First-principles data

We ran DFT (PBE) on cubic Cr₃F₆O₆Sb₄ (space group I23) and found that its conventional cell volume is 576.8 Å³, its number of formula units Z is 2 and its volume per atom is 15.18 Å³.